SrMnZr2N4 in Cmcm
functional: DFT (r2SCAN)
ρ × λ (worst axis): 127 ×10⁻¹⁶ Ω m²

Mg3CrI8 in C2/m
functional: r2SCAN+U+rVV10
ΘCW: 6.1 K

ordered Ge0.3Si0.7 in Imm2, no. 44, uniaxial [010] strain of +1%, laterally clamped
functional: optB88-vdW
calculated smallest direct gap: 0.482 eV

K2PbNpS4 in P2/m, no. 10
functional: r2SCAN+rVV10
hole effective mass at 8° from the a axis: 0.48 m0
hole effective mass along [010]: 1.2 m0
hole effective mass mh* at 8° from the (001) normal: 3.2 m0

half-Heusler LiMgSb in F-43m, no. 216
functional: DFT (r2SCAN)
G: 29 GPa
modulus of elasticity: 71 GPa

YNi2Sb2 in P4/nmm, no. 129
functional: DFT (r2SCAN)
electron occupation of the 5p subshell per antimony atom: 3.6
centre of gravity of the occupied Sb 5p states with respect to the Fermi energy: -4.18 eV

Ni6AlSi in P4/mmm, no. 123
functional: DFT (r2SCAN)
free-carrier plasma frequency: 4.42 eV
root mean square (RMS) electron velocity on the Fermi surface: 3.66 ×10⁵ m/s
product of electrical resistivity ρ and carrier mean free path λ: 9.92 ×10⁻¹⁶ Ω m²
lowest Drude plasma frequency: 3.65 eV
ħω_p (max): 5.67 eV
ρ0λ along the best axis: 6.30 ×10⁻¹⁶ Ω m²

Hf5Co2 in C2/c
functional: DFT (r2SCAN)
formation energy per atom: -0.16 eV per atom

dicesium uranyl tetrabromide in P21/c, no. 14, for T = 300 K
functional: r2SCAN+rVV10
upper cut-off frequency enclosing 50% of the integrated spectral thermal conductivity κ(ω) for 100 nm grains: 21 1/cm

a-Ta28.57O71.43, beryllium at the tantalum position, mean across sites
functional: hybrid DFT (HSE06)
remark: this method missed its lab check; a learned potential made the glass; only 2 of 6 sites gave a value
vertical trap level above the valence band edge for q = -3 → -2: 0.36 eV
EC − Et, vertical transition -3 → -2: 4.61 eV

Mn4SnSb3 in P-6m2, no. 187
functional: DFT (r2SCAN)
G: 34.7 GPa
modulus of elasticity: 85.9 GPa
lateral contraction ratio ν: 0.24
density: 6.82 g/cm³
K: 54.0 GPa
universal elastic anisotropy (AU): 0.61

TiNbF6 in I4/mmm
functional: r2SCAN+U and HSE06
remark: has imaginary modes
clamped-ion dielectric permittivity ε(∞): 2.82
ionic part of the relative permittivity: 2.96
optical refractive index: 1.68
optical birefringence: 0.124
reflectivity below the band gap: 0.064
electronic polarizability volume: 12.0 Å³ per formula unit

Ag2MgSnTe4 in I-42m, no. 121
functional: r2SCAN+rVV10
formation energy per atom: -0.34 eV per atom

SrLa4Se5 in I4/mmm, no. 139
functional: r2SCAN+rVV10
calculated electronic band gap: 0.00 eV

NiPdAuIn in Pmmm, no. 47
functional: DFT (r2SCAN)
mean Bader charge on nickel atoms: 0.07 e
mean Bader charge on palladium atoms: -0.33 e
mean Bader charge on gold atoms: -0.55 e
mean Bader charge on indium atoms: 0.81 e

K2Pb2Te3 in I213, no. 199
functional: r2SCAN+rVV10
formation energy per atom: -0.79 eV per atom

AuF4 in Fdd2, no. 43
functional: DFT (r2SCAN)
mean atomic volume: 13.9 Å³/atom

MgB9N in R-3m, (10-11) surface, ending in 3 B over B, from the bulk band edges
functional: DFT (r2SCAN)
surface ionization potential (IP): 5.20 eV

LiGeSe2 in P-1, no. 2, arsenic at the selenium position, Wyckoff 2i, x = 0.29, y = 0.78, z = 0.4, growth conditions giving the defect its lowest formation energy
functional: r2SCAN with HSE06 band edges
remark: further charges may be stable
defect formation energy of the 0 charge state for EF at the valence band edge: 0.98 eV
defect formation energy of the -1 charge state for EF at the valence band edge: 1.89 eV

BaCeBr6 in Cc, no. 9
functional: r2SCAN+rVV10
closest Ce–Br contact distance: 2.75 Å
closest Ba–Br contact distance: 3.19 Å

LaCoNiP2 in I-4m2, +2% biaxial strain in the (001) plane
functional: HSE12
remark: doubtful: it relaxed to a cell whose proportions differ from the given one's by over 8%
magnetic moment: 0.38 Bohr magnetons per atom

As3AlN3Sb in Cm, no. 8
functional: hybrid DFT (HSE06)
mean atomic volume: 16.5 Å³/atom

P-421c Pd4Se(100) on P-3c1 Mg4Ta2O9(0001)
functional: r2SCAN+rVV10
remark: this method failed a lab check: work of separation
work of separation: 0.94 J/m^2

Cu6AlSi in P4/mmm, no. 123
functional: DFT (r2SCAN)
bulk modulus K: 160 GPa

Sc6In2O in Fm-3m, no. 225
functional: DFT (r2SCAN)
bulk modulus K: 82 GPa

(001)-oriented ordered BaSe0.8S0.2 surface in Immm, no. 71, top layer half a plane of BaSe, then BaS, from the bulk band edges
functional: hybrid DFT (HSE06)
surface ionization potential (IP): 4.98 eV

Pb2B2O5 in P1, no. 1
functional: DFT (r2SCAN)
powder SHG coefficient: 3.15 pm/V
d_max for E(2ω) ∥ E(ω): 5.20 pm/V
Miller's rule coefficient Δ: 0.099 pm/V

LiGeBiS3 in P3m1, no. 156
functional: SCAN0
calculated smallest direct gap: 2.432 eV

L10 NiCu in P4/mmm, no. 123
functional: DFT (r2SCAN)
magnetic moment: 0.18 Bohr magnetons per atom

ordered PtI0.5Br1.5 in P1, no. 1, (001) plane strained biaxially by -3%
functional: DFT (r2SCAN)
lowest zone-center optical phonon frequency (negative if imaginary): 32.87 1/cm
average ε∞: 6.439
static refractive index n(0) averaged over directions: 2.538

Ag2ZnSiO4 in I-4, no. 82
functional: DFT (r2SCAN)
refractive index for light polarized perpendicular to the c axis: 2.035
n (E ∥ c): 1.993

Ca2AgZn2 in Immm, no. 71
functional: PBEsol+SOC
D(E) averaged from about 0.2 eV below to about 0.2 eV above EF: 0.572 states/eV per atom